First-principles data

Formula & Symmetry & System & Method & Result \\
\hline
Ba2Ca2BiAsO & #107 & at T = 300 K & r²SCAN+rVV10 & median phonon group velocity (heat-carrying modes, κ_max direction) 1.9 km/s; median lifetime of heat-carrying phonons along the direction of highest thermal conductivity 13 ps \\
CoMnP2O7 & P1 & at 300 K & r²SCAN+U & thermal-conductivity-weighted median phonon group velocity 2.8 km/s \\
dilithium cyanamide (Li2CN2) & #139 & at T = 600 K & r²SCAN & thermal-conductivity-weighted median phonon group velocity 4.2 km/s \\
KMgSb & #129 & at T = 300 K & r²SCAN+rVV10 & median phonon group velocity (heat-carrying modes, κ_max direction) 1.6 km/s; median lifetime of heat-carrying phonons along the direction of highest thermal conductivity 16 ps \\
Ga2CrS4 & #2 & at T = 300 K & r²SCAN+rVV10 & median velocity of phonons carrying heat along the worst-conducting direction 1.8 km/s; median τ of heat-carrying phonons along the direction of lowest κ 98 ps \\
BaP15 & #2 & at T = 300 K & r²SCAN+rVV10 & median phonon group velocity (heat-carrying modes, κ_max direction) 2.5 km/s; median lifetime of heat-carrying phonons along the direction of highest thermal conductivity 8.4 ps \\
low-temperature libethenite (dicopper hydroxide phosphate) & - & at T = 300 K & r²SCAN & thermal-conductivity-weighted median phonon group velocity 2.2 km/s \\
YBiOS2 & #129 & at T = 300 K & r²SCAN+rVV10 & median velocity of phonons carrying heat along the worst-conducting direction 2.1 km/s; median τ of heat-carrying phonons along the direction of lowest κ 37 ps \\
potassium copper phosphate (KCuPO4) & #64 & at T = 600 K & r²SCAN & median phonon group velocity (heat-carrying modes, κ_max direction) 2.3 km/s; median lifetime of heat-carrying phonons along the direction of highest thermal conductivity 2.1 ps \\
Co(SO4)2 & C2/m & at 300 K & r²SCAN+U+rVV10 & median phonon group velocity (heat-carrying modes, κ_max direction) 3.5 km/s \\
NaNiIO6 & #149 & at T = 300 K & r²SCAN & median velocity of phonons carrying heat along the worst-conducting direction 1.4 km/s; median τ of heat-carrying phonons along the direction of lowest κ 13 ps \\
BaMn2O4 & #11 & at T = 300 K & r²SCAN+U & median phonon group velocity (heat-carrying modes, κ_max direction) 3.2 km/s; median lifetime of heat-carrying phonons along the direction of highest thermal conductivity 2.0 ps \\
ZnSnAsP & R3m & at 600 K & r²SCAN & median phonon group velocity (heat-carrying modes, κ_max direction) 1.9 km/s; median lifetime of heat-carrying phonons along the direction of highest thermal conductivity 49 ps \\
Fr2SrV4O12 & #123 & at T = 300 K & r²SCAN+U & thermal-conductivity-weighted median phonon group velocity 1.9 km/s \\
MgZrSe3 & #11 & at T = 600 K & r²SCAN+rVV10 & median velocity of phonons carrying heat along the worst-conducting direction 1.6 km/s; median τ of heat-carrying phonons along the direction of lowest κ 9.7 ps \\
ScSeS & #12 & at T = 300 K & r²SCAN & median velocity of phonons carrying heat along the worst-conducting direction 1.6 km/s; median τ of heat-carrying phonons along the direction of lowest κ 25 ps \\
Nb3Se4 & #176 & at T = 300 K & r²SCAN & median phonon group velocity (heat-carrying modes, κ_max direction) 1.9 km/s; median lifetime of heat-carrying phonons along the direction of highest thermal conductivity 13 ps \\
KAgZrSeS2 & #11 & at T = 300 K & r²SCAN & median velocity of phonons carrying heat along the worst-conducting direction 1.3 km/s; median τ of heat-carrying phonons along the direction of lowest κ 18 ps \\
KTbS2 & R-3m & at 300 K & r²SCAN+rVV10 & median velocity of phonons carrying heat along the worst-conducting direction 1.7 km/s; median τ of heat-carrying phonons along the direction of lowest κ 31 ps \\
Cu3VO6 & #36 & at T = 300 K & r²SCAN & median phonon group velocity (heat-carrying modes, κ_max direction) 2.0 km/s \\
BiAsTeSe2 & #160 & at T = 300 K & r²SCAN+rVV10 & median phonon group velocity (heat-carrying modes, κ_max direction) 1.3 km/s; median lifetime of heat-carrying phonons along the direction of highest thermal conductivity 10 ps \\
RbAuTe & Pmma & at 300 K & r²SCAN+rVV10 & median velocity of phonons carrying heat along the worst-conducting direction 0.82 km/s; median τ of heat-carrying phonons along the direction of lowest κ 11 ps \\
SrGaAsO & #186 & at T = 300 K & r²SCAN & median phonon group velocity (heat-carrying modes, κ_max direction) 1.7 km/s; median lifetime of heat-carrying phonons along the direction of highest thermal conductivity 13 ps \\
olivine-type magnesium thioaluminate & - & at T = 300 K & r²SCAN & median velocity of phonons carrying heat along the worst-conducting direction 2.6 km/s; median τ of heat-carrying phonons along the direction of lowest κ 8.6 ps \\